First-principles data

LDA run on GeO2 (I4_1/amd) finished: unit cell volume = 125.5 Å³, number of formula units Z = 4
r2SCAN run on In2Al2PSb3 (P3m1) finished: cell volume (8 atoms) = 238.2 Å³